compound & space group & system & theory & remark & transition level above valence band (+6/+5) [eV] \\
\hline
cubic Sc2O3 & Ia-3, cubic & N-Si pair (N_{O}–Si_{Sc}) & PBE0 & N_O–Si_Sc(+6) may not be converged; the host may rearrange around N_O–Si_Sc(+6) & 1.10 \\